compound	space group	functional	result
AgPt<sub>2</sub>Mg<sub>5</sub>	No. 55	DFT (r2SCAN)	resistivity times mean free path along worst axis 14.7 ×10⁻¹⁶ Ω m²
Fe<sub>8</sub>MnTa<sub>3</sub>	No. 160	DFT (r2SCAN)	bulk modulus 188 GPa